| Formula | Space group | Case | Method | Remark | Result |
|---|---|---|---|---|---|
| BaAgScS3 | Pnma | silver vacancy defect | DD-RSH-CAM | - | transition level above valence band (0/-1) 0.36 eV; transition level below conduction band (0/-1) 1.98 eV |
| α-Al2O3 | - | defect pair of a substitutional chlorine impurity at the oxygen site and a substitutional carbon impurity at the aluminum site | HSE06 hybrid DFT | a lower state of C_Al–Cl_O(+3) may be missing; C_Al–Cl_O can rearrange into a lower defect | transition level above valence band (+3/+2) 0.64 eV; transition level below conduction band (+3/+2) 7.47 eV |
| Ag2Zn3F8 | C2/m | S on F's site, site 4i at 0.1 0 0.67 | r²SCAN with HSE06 band edges | further charges may be stable | transition level above valence band (0/-1) 2.05 eV; transition level below conduction band (0/-1) 1.55 eV |
| CsOH·3H2O | P2_1/c | hydrogen self-interstitial | HSE06 hybrid DFT | - | transition level above valence band (+1/-1) 4.62 eV; transition level below conduction band (+1/-1) 1.89 eV |
| Pr5Si2O8(SeO3)3F | P-1 | interstitial hydrogen atom | r²SCAN with HSE06 band edges | 4f levels left out | transition level above valence band (+1/0) 3.55 eV; transition level below conduction band (+1/0) 2.03 eV; transition level above valence band (0/-1) 3.58 eV; transition level below conduction band (0/-1) 2.00 eV |
| Ca5Ge3O11 | P-1 | calcium self-interstitial | HSE06 hybrid DFT | further charges may be stable | transition level above valence band (+2/0) 3.76 eV; transition level below conduction band (+2/0) 1.43 eV |
| diopside (CaMgSi2O6) | C2/c | Ca vacancy | r²SCAN with HSE06 band edges | - | transition level above valence band (-1/-2) 2.52 eV; transition level below conduction band (-1/-2) 4.49 eV |
| 1T-ZrS2 | - | substitutional aluminum impurity at the zirconium site | r²SCAN+rVV10 with HSE06 band edges | further charges may be stable | transition level above valence band (+1/-1) 0.23 eV; transition level below conduction band (+1/-1) 1.45 eV |
| ordered Hf0.5Zr0.5O2 | Pc | defect pair of a substitutional tantalum impurity at the hafnium site and a substitutional aluminum impurity at the zirconium site, alloy with ordered site occupancy | r2SCAN meta-GGA | some electrons of Al_Zr–Ta_Hf(-3) may be the host's own | transition level above valence band (-2/-3) 4.40 eV |
| BiAl2S4 | P4/nnc | substitutional bromine impurity at the sulfur site | r²SCAN with HSE06 band edges | - | transition level above valence band (+1/0) 2.31 eV; transition level below conduction band (+1/0) 1.07 eV |
| Ca5Si2O8(CO3) | P2_1/c | substitutional lithium impurity at the calcium site, 4e site (0.33, 0.01, 0.13) | DD-RSH-CAM | further charges may be stable | transition level above valence band (0/-1) 1.97 eV; transition level below conduction band (0/-1) 6.58 eV |
| sinoite (Si2N2O) | - | defect pair of an interstitial hydrogen atom and an oxygen-on-nitrogen antisite | HSE06 hybrid DFT | O_N–H_i(+2) is lower with its parts further apart | transition level above valence band (+2/0) 1.92 eV; transition level below conduction band (+2/0) 4.69 eV |
| 4H-SiC | P6_3mc | defect pair of an interstitial fluorine atom and a substitutional beryllium impurity at the silicon site | r2SCAN meta-GGA | the host may rearrange around Be_Si–F_i(+1); Be_Si–F_i can rearrange into a lower defect | transition level above valence band (+1/0) -0.14 eV |
| CaMgGe | Pnma | substitutional lithium impurity at the calcium site | r²SCAN with HSE06 band edges | - | transition level above valence band (0/-1) 0.01 eV; transition level below conduction band (0/-1) 0.28 eV |
| normal spinel MgAl2O4 | - | substitutional silicon impurity at the aluminum site | DD-RSH-CAM | further charges may be stable | transition level above valence band (+1/-1) 8.46 eV; transition level below conduction band (+1/-1) 0.84 eV |
| BaMg5As4 | P-3m1 | substitutional chromium impurity at the magnesium site, 2d site at (1/3, 2/3, 0.21) | r²SCAN with HSE06 band edges | - | transition level above valence band (+2/+1) 0.19 eV; transition level below conduction band (+2/+1) 1.19 eV; transition level above valence band (+1/0) 0.47 eV; transition level below conduction band (+1/0) 0.92 eV; transition level above valence band (0/-1) 0.85 eV; transition level below conduction band (0/-1) 0.53 eV |
| ordered CdSn0.5Si0.5As2 | I-4 | substitutional aluminum impurity at the silicon site | r²SCAN+rVV10 with HSE06 band edges | - | transition level above valence band (0/-1) 0.02 eV; transition level below conduction band (0/-1) 0.90 eV |
| ZnInAlO4 | Cmcm | indium-on-zinc antisite | HSE06 hybrid DFT | - | transition level above valence band (+1/0) 3.30 eV; transition level below conduction band (+1/0) 0.03 eV |
| ordered Mg0.5Cd0.5Se | P3m1 | interstitial hydrogen atom | r²SCAN+rVV10 with HSE06 band edges | - | transition level above valence band (+1/-1) 1.60 eV; transition level below conduction band (+1/-1) 0.76 eV |
| ordered Cd0.5Zn0.5Te | Cm | zinc vacancy defect, Wyck. 2a, frac. coords. 0.49 0 0.49 | HSE06 hybrid DFT | - | transition level above valence band (+2/0) 0.18 eV; transition level below conduction band (+2/0) 1.66 eV; transition level above valence band (0/-1) 0.42 eV; transition level below conduction band (0/-1) 1.42 eV; transition level above valence band (-1/-2) 0.56 eV; transition level below conduction band (-1/-2) 1.28 eV |
| MgGe2O5 | P-1 | oxygen vacancy defect, on the 2i (0.12, 0.95, 0.25) site | DD-RSH-CAM | further charges may be stable | transition level above valence band (+2/0) 4.47 eV; transition level below conduction band (+2/0) 1.94 eV; transition level above valence band (0/-2) 5.91 eV; transition level below conduction band (0/-2) 0.50 eV |
| BaYCuSe3 | Cmcm | Cu on Y's site | r²SCAN+rVV10 with HSE06 band edges | - | transition level above valence band (-1/-2) 0.72 eV; transition level below conduction band (-1/-2) 1.05 eV |
| ordered Cd0.8Zn0.2Se | R3m | selenium vacancy defect, Wyck. 3a, frac. coords. 0 0 0.45 | HSE06 hybrid DFT | further charges may be stable | transition level above valence band (+2/0) 1.33 eV; transition level below conduction band (+2/0) 0.24 eV |
| Ba3ZnNb2O9 | P-3m1 | substitutional cobalt impurity at the zinc site | r²SCAN with HSE06 band edges | further charges may be stable | transition level above valence band (+3/+2) 1.16 eV; transition level below conduction band (+3/+2) 3.19 eV; transition level above valence band (+2/+1) 1.36 eV; transition level below conduction band (+2/+1) 3.00 eV; transition level above valence band (+1/0) 1.98 eV; transition level below conduction band (+1/0) 2.38 eV |
| RbSmO2 | R-3m | samarium vacancy defect | r²SCAN with HSE06 band edges | 4f levels left out | transition level above valence band (+1/0) 0.77 eV; transition level below conduction band (+1/0) 4.16 eV; transition level above valence band (-2/-3) 1.89 eV; transition level below conduction band (-2/-3) 3.04 eV |
| YAuS2 | R-3m | yttrium self-interstitial | r²SCAN+rVV10 with HSE06 band edges | further charges may be stable | transition level above valence band (+3/+1) 0.85 eV; transition level below conduction band (+3/+1) 1.91 eV |
| NdBi2O4Br | P4/mmm | Se on Br's site | HSE06 hybrid DFT | further charges may be stable; 4f levels left out | transition level above valence band (+1/0) 0.40 eV; transition level below conduction band (+1/0) 1.73 eV; transition level above valence band (0/-1) 1.12 eV; transition level below conduction band (0/-1) 1.01 eV |
| Li2HfO3 | C2/c | lithium vacancy defect, 4e site (0, 0.92, 0.25) | r²SCAN with HSE06 band edges | further charges may be stable | transition level above valence band (0/-1) 1.14 eV; transition level below conduction band (0/-1) 4.87 eV |
| Al3O3N | R-3m | interstitial hydrogen atom | HSE06 hybrid DFT | - | transition level above valence band (+1/-1) 3.51 eV; transition level below conduction band (+1/-1) 2.34 eV |
| ZrP2O7 | Pnnm | N on O's site, site 2c at 0 0.5 0 | r²SCAN with HSE06 band edges | The perfect crystal gains by a distortion that a defect or a carrier set off in another calculation, so it is probably unstable at 0 K, and these numbers are for the undistorted form | transition level above valence band (+1/0) 1.08 eV; transition level below conduction band (+1/0) 4.99 eV; transition level above valence band (0/-1) 2.21 eV; transition level below conduction band (0/-1) 3.86 eV |
| stibnite-type Bi2S3 | - | bismuth-on-sulfur antisite, 4c site (0.21, 0.25, 0.31) | HSE06 hybrid DFT | further charges may be stable | transition level above valence band (+3/+1) 1.10 eV; transition level below conduction band (+3/+1) 0.89 eV; transition level above valence band (+1/-1) 1.31 eV; transition level below conduction band (+1/-1) 0.68 eV |
| ordered Ga0.5Al0.5N | P3m1 | nitrogen vacancy defect, Wyckoff site 1b, x = 1/3, y = 2/3, z = 0.87 | r²SCAN with HSE06 band edges | - | transition level above valence band (0/-1) 3.84 eV; transition level below conduction band (0/-1) 0.37 eV |